monoclinic InGaZnO4 (indium gallium zinc oxide) in #10, lithium–vacancy defect pair (LiZn–VGa), atomically ordered alloy / HSE06 (remark: Li_Zn–v_Ga(0) can rearrange into a lower defect; Li_Zn–v_Ga can rearrange into a lower defect; the host may rearrange around v_Ga(0); v_Ga can rearrange into a lower defect) / binding energy (positive if they attract) (Li_Zn(0) + v_Ga(0) → Li_Zn–v_Ga(0)): 1.53 eV
monoclinic ZrO2 in #14, calcium–chlorine defect pair (CaZr–ClO) / r2SCAN / binding energy (positive if they attract) (Ca_Zr(-2) + Cl_O(+1) → Ca_Zr–Cl_O(-1)): 0.94 eV
HfO2 in Pca21, Mg on Hf's site next to Sc on Hf's site / PBE0 (remark: the host may rearrange around Mg_Hf(+1)) / binding energy (positive if they attract) (Mg_Hf(+1) + Sc_Hf(-1) → Mg_Hf–Sc_Hf(0)): 0.94 eV
sapphire (Al2O3), magnesium–nitrogen defect pair (MgAl–NO) / r2SCAN / binding energy (positive if they attract) (Mg_Al(0) + N_O(+3) → Mg_Al–N_O(+3)): 1.67 eV / binding energy (positive if they attract) (Mg_Al(-1) + N_O(+3) → Mg_Al–N_O(+2)): 1.74 eV / binding energy (positive if they attract) (Mg_Al(-1) + N_O(+2) → Mg_Al–N_O(+1)): 1.16 eV / binding energy (positive if they attract) (Mg_Al(-1) + N_O(+1) → Mg_Al–N_O(0)): 0.69 eV / binding energy (positive if they attract) (Mg_Al(-1) + N_O(0) → Mg_Al–N_O(-1)): 0.01 eV